DFT results

r2SCAN+rVV10 gives Ba2OS [#166] a volume of the conventional unit cell (hexagonal axes) of 314.4 Å³ and a number of atoms in the cell of 12. r²SCAN predicts that Ta2NbSe12I [#114] has a unit cell volume (64 atoms) of 1819 Å³.